With r2SCAN+rVV10, we obtain for C2H12F6N2Si (space group C2/c) a mean electron effective mass of 1.00 electron masses.

With r2SCAN+U, we obtain for Fe2 La1 Mg1 O6 (space group P1) a mean electron effective mass of 0.61 electron masses.

Calculations on Cl3 I1 K2 Pt1 (space group Amm2) with r2SCAN+rVV10 yield a mean electron effective mass of 0.65 electron masses.

With r2SCAN+rVV10, we obtain for Ag3 Br6 Na2 Tl1 (space group C2/m) a mean electron effective mass of 0.69 electron masses.

Calculations on K2 Na1 O4 Sb1 (space group I-4) with DFT (PBEsol) yield a mean electron effective mass of 0.48 electron masses.

With hybrid DFT (HSE06), we obtain for Al1 Ca1 Rh1 Zr1 (space group F-43m) (remark: doubtful) a mean electron effective mass of 0.30 electron masses.

With r2SCAN+rVV10, we obtain for Cl6 Cu1 Rh1 Tl1 (space group C2) a mean electron effective mass of 4.70 electron masses.

Calculations on Cl8 Ge2 Mn1 Tl1 (space group P-1) with r2SCAN+U+rVV10 yield a mean electron effective mass of 39.00 electron masses.

With HSE06+D3, we obtain for Cl1 H1 S1 Ti1 (space group R3m) ((0001) plane strained biaxially by +1.6%) a mean electron effective mass of 1.49 electron masses.

Calculations on I2 S1 Sr2 (space group R-3m) with r2SCAN+D3(BJ) yield a mean electron effective mass of 0.80 electron masses.

With r2SCAN+U, we obtain for Co3 Nb1 O8 (space group P1) a mean electron effective mass of 8.10 electron masses.

With r2SCAN+rVV10, we obtain for RbNa2AcCl6 (space group R3) a mean electron effective mass of 0.47 electron masses.

Calculations on ZnCd3STe3 (space group R3m) with DFT (r2SCAN) yield a mean electron effective mass of 0.11 electron masses.

With DFT (PBEsol), we obtain for Al1 In1 Se2 (space group Cc) a mean electron effective mass of 0.26 electron masses.

With r2SCAN+rVV10, we obtain for Se6 Sn5 Sr1 (space group C2/m) a mean electron effective mass of 0.15 electron masses.

With WC, we obtain for Mg2Cd3STe4 (space group Cm) a mean electron effective mass of 0.11 electron masses.